Calculated properties

Task: estimate the HSE06, as a correction to r2SCAN+rVV10 result for In2P2S5Se3 (001) in Cm, #8.
Answer: surface IP (HSE06, most stable facet) 6.48 eV and E_vac − EC (HSE06) 4.38 eV